formula & space group & theory & result \\
\hline
orthorhombic LuCoAl & Pnma, No. 62 & r²SCAN & cell volume V 202.4 Å³; number of formula units Z 4 \\
orthorhombic Co$_2$Ni$_2$As$_3$P & Pmm2, No. 25 & PBE & conventional cell volume 109.5 Å³; number of formula units Z 1 \\